SrZnMnF$_{6}$ in P312
functional: r2SCAN+U
elastic shear modulus: 24.4 GPa
Young's modulus (Y): 65.7 GPa
Poisson's ratio: 0.35
theoretical density: 4.04 g cm⁻³
hydrostatic bulk modulus: 68.9 GPa
universal elastic anisotropy (A$_{U}$): 1.3